Calculated properties

Crystal & Symmetry & Case & Method & Remark & Result \\
\hline
trigonal Y$_2$Cs$_2$S$_3$Te & P3m1, trigonal & - & MACE-MPA-0 (machine-learned potential) & - & average volume per atom 31.8 Å³/atom \\
orthorhombic Ta$_3$O$_8$ & Pmc2$_1$, orthorhombic & - & HSE06 hybrid DFT & - & crystal density 7.55 g cm⁻³; signed distance to the hull of all other phases (positive above) 117 meV/atom \\
CaCu3Ga2Ta2O12 & Pn-3 & - & r2SCAN meta-GGA & - & elastic stiffness constant C$_{11}$ 382 GPa; elastic stiffness constant C$_{12}$ 140 GPa; elastic stiffness constant C$_{44}$ 105 GPa \\
tetragonal RhIrSc$_3$Ge & I4/mmm, tetragonal & - & PET-MAD-S 1.6 (machine-learned potential) & doubtful: it relaxed to a cell whose proportions differ from the given one's by over 8% & average volume per atom 17.4 Å³/atom \\
tetragonal Pt$_3$YP & I4mm, tetragonal & - & r2SCAN meta-GGA & - & volume-normalised absorption cross-section of a small spherical particle in water over 400–700 nm 15 μm²/μm³; volume-normalised absorption cross-section of a small spherical particle in water over 700–1350 nm 4.8 μm²/μm³ \\
orthorhombic La$_2$Ni$_4$InPb & Pmm2 & superlattice with 1/1 periodicity & r2SCAN meta-GGA & - & crystal density 8.720 g cm⁻³; avg. NN distance r$_{NN}$ 2.608 Å; a-axis lattice constant 4.107 Å; cell length b 5.317 Å; c lattice constant 7.277 Å; average distance from In to its 4 nearest neighbors 2.649 Å \\
cubic Laves phase Rh$_2$Ca & - & - & r2SCAN meta-GGA & - & largest phonon frequency in the Brillouin zone 259 cm-1; mean vibrational frequency 148 cm-1; Debye temperature from the mean lattice vibrational frequency 284 K; largest gap in the phonon spectrum 0 cm-1; zero-point vibrational energy 27.6 meV/atom; specific heat c$_v$ at 298 K 0.290 kJ/(kg K) \\
monoclinic zirconium oxide & - & $\mathrm{Cl_{O}}$–$\mathrm{Ta_{Zr}}$ pair & PBE0 & the host may rearrange around Cl_O(+3) & complex binding energy (positive = bound) for $\mathrm{Cl_{O}}^{+3}$ + $\mathrm{Ta_{Zr}}^{+1}$ -> ($\mathrm{Cl_{O}}$–$\mathrm{Ta_{Zr}}$)$^{+4}$ -0.55 eV \\
trigonal AlInPbF$_6$ & P312, trigonal & - & r2SCAN meta-GGA & - & enthalpy of formation -2.92 eV/atom \\
tetragonal Fe$_5$Mn$_4$ & I4/mmm, tetragonal & - & r2SCAN meta-GGA & - & magnetic moment 0.33 Bohr magnetons per atom \\
monoclinic HfYCa$_2$Sb$_4$ & P2/m, monoclinic & - & r2SCAN+rVV10 & - & g(E$_F$) 0.29 per eV per atom \\
Fe6NiGe6 & Immm & - & r2SCAN meta-GGA & - & Ge 4p PDOS per atom integrated over occupied states 3.0; normalized first moment of the occupied Ge 4p projected density of states about E$_F$ -4.22 eV \\
tetragonal Ag$_4$BaSb$_3$ & P4/mmm, tetragonal & - & r2SCAN+rVV10 & - & absorptive part of the interband relative permittivity at 0.5 eV 20; absorptive part of the interband relative permittivity at 0.75 eV 11; absorptive part of the interband relative permittivity at 1 eV 14; absorptive part of the interband relative permittivity at 1.25 eV 12; absorptive part of the interband relative permittivity at 1.5 eV 9.9; absorptive part of the interband relative permittivity at 2 eV 11 \\
tetragonal Al$_4$Cu$_3$PdLa$_2$ & P-4m2, tetragonal & - & r2SCAN meta-GGA & - & incompressibility 90 GPa \\
rhombohedral SnY$_2$CaO$_6$ & R3, rhombohedral & - & HSE06+BSE & - & ground-state direct-exciton binding energy 0.553 eV; excitation energy of the lowest-lying bright excitonic state 4.962 eV; refractive index n at 589 nm with electron-hole interaction 2.042 \\
sulvanite-type copper vanadium telluride & - & - & r2SCAN + spin-orbit coupling & The undoped crystal's own electrons and holes change the coefficient by 10 μV/K or more up to 10¹⁸ per cm³ at 600 K and up to 10¹⁹ at 900 K, and the second set's often at heavier doping and lower temperature too. Those values hang on the gap, and on giving electrons and holes the same relaxation time. r2SCAN usually makes a gap too narrow. HSE06 gives these bands a gap of 1.00 eV & thermoelectric power of the undoped crystal at 600 K with density-of-states scattering 544 uV/K; thermoelectric power of the undoped crystal at 900 K with density-of-states scattering 363 uV/K \\
tetragonal PbCoZrLi & P4/nmm, tetragonal & - & r2SCAN+rVV10 & - & average volume per atom 16.7 Å³/atom \\
cubic Al$_4$YLa & F-43m, cubic & - & r2SCAN meta-GGA & - & magnetic moment 0.00 Bohr magnetons per atom \\
wurtzite aluminium nitride & P6$_3$mc, hexagonal & $\mathrm{Sc_{Al}}$–$\mathrm{Si_{Al}}$ pair & HSE06 hybrid DFT & - & complex binding energy (positive = bound) for $\mathrm{Sc_{Al}}^{0}$ + $\mathrm{Si_{Al}}^{+1}$ -> ($\mathrm{Sc_{Al}}$–$\mathrm{Si_{Al}}$)$^{+1}$ 0.09 eV; complex binding energy (positive = bound) for $\mathrm{Sc_{Al}}^{0}$ + $\mathrm{Si_{Al}}^{+1}$ + e⁻ -> ($\mathrm{Sc_{Al}}$–$\mathrm{Si_{Al}}$)$^{0}$ 0.57 eV; complex binding energy (positive = bound) for $\mathrm{Sc_{Al}}^{0}$ + $\mathrm{Si_{Al}}^{-1}$ -> ($\mathrm{Sc_{Al}}$–$\mathrm{Si_{Al}}$)$^{-1}$ 0.73 eV \\
trigonal bismuthyl fluoride (BiOF) & P3m1, trigonal & - & rVV10 & - & frequency of the lowest Γ-point optical mode (negative values denote imaginary frequencies) 118.1 cm-1 \\
Sr2TlTaO6 & Fm-3m & - & r2SCAN meta-GGA & - & enthalpy of formation -2.60 eV/atom \\
tetragonal Ti$_7$Sr$_{24}$SiO$_{40}$ & I-4m2, tetragonal & - & r2SCANh & - & crystal density 4.79 g cm⁻³; signed distance to the hull of all other phases (positive above) 63 meV/atom \\
hexagonal Ti$_2$NaSe$_3$ & P6$_3$/mmc, hexagonal & (10-11) surface plane & r2SCAN meta-GGA & - & γ$_{surf}$ 0.57 J m⁻² \\
monoclinic HgPb$_2$O$_2$Cl$_2$ & C2/m, monoclinic & -1.2% (010) biaxial strain & r2SCAN+rVV10 & doubtful: two programs disagree under rev-vdW-DF2 & c lattice constant 7.734 Å; shortest Hg nearest-neighbour distance 2.049 Å; longest Hg–neighbour distance in the first coordination sphere 2.049 Å \\